Calculated properties

Calculations on GaSe2Ta (space group #187) with r²SCAN yield an E_f of -0.60 eV/atom.
With rev-vdW-DF2, we obtain for cubic La2O3 (space group #206) an E_f of -3.58 eV/atom. In experiments on La2O3 (hexagonal, P-3m1), the formation enthalpy is -428.7 kcal/mol, or -3.718 eV/atom (298.15 K).
With SCAN+rVV10, we obtain for AuMg2Ni (space group #225) an E_f of -0.47 eV/atom.
Calculations on Ag5CdSr (space group #119) with SevenNet-l3i5 (machine-learned potential) yield an E_f of -0.19 eV/atom.
Calculations on InAl2As2Sb (space group Cm) with HSE yield an E_f of -0.43 eV/atom.
With r²SCAN, we obtain for Ag2AuMg3 (space group #123) an E_f of -0.35 eV/atom.
With HSE, we obtain for P5Ti4 (space group #87) (remark: doubtful: it includes the strain energy of another functional's geometry) an E_f of -1.00 eV/atom.
With AM05, we obtain for Mg2Pb2Zn3S7 (space group Cm) (remark: doubtful: it includes the strain energy of another functional's geometry) an E_f of -0.75 eV/atom.
With LAK, we obtain for BiS2Sc (space group #15) (remark: doubtful: it includes the strain energy of another functional's geometry) an E_f of -1.44 eV/atom.
With r²SCAN, we obtain for B2GaIr5Mg2 (space group #127) an E_f of -0.58 eV/atom.
Calculations on LaPdZnSi2 (space group I-4m2) with WC yield an E_f of -0.80 eV/atom.
With r²SCAN, we obtain for a random alloy of MnAl0.25Ga0.75 (space group P4/mmm) an E_f of -0.26 eV/atom.
With vdW-DF-cx, we obtain for Sc2GeTe (space group P63/mmc) (remark: doubtful: it includes the strain energy of another functional's geometry) an E_f of -1.11 eV/atom.
With r²SCAN, we obtain for Pd2SrZn3 (space group #191) an E_f of -0.56 eV/atom.
With r²SCAN, we obtain for CaAgAs (space group P-62m) an E_f of -0.90 eV/atom.
With revPBE+D3, we obtain for Au2Er (space group #139) an E_f of -0.87 eV/atom.